Computed values

When HfWC₂ (P6₃/mmc, #194) is calculated with PET-MAD, by thermodynamic integration, the melting point predicted by a universal machine-learning interatomic potential is 2955 K, the latent heat of fusion (universal MLIP) is 241.6 kJ/mol and the volume change on melting (universal potential) is 13.6 %.
When La₃Ni₂Ge₂ (Pbcm, #57) is calculated with PET-OMat, by thermodynamic integration, the melting point predicted by a universal machine-learning interatomic potential is 979 K, the latent heat of fusion (universal MLIP) is 66.5 kJ/mol and the volume change on melting (universal potential) is 6.1 %.
In experiments on ZrSi (phase not stated), the melting point is 2150 °C. When alpha-zirconium monosilicide (ZrSi) is calculated with PET-MAD, by thermodynamic integration, the melting point predicted by a universal machine-learning interatomic potential is 2680 K, the latent heat of fusion (universal MLIP) is 97.4 kJ/mol and the volume change on melting (universal potential) is 8.7 %.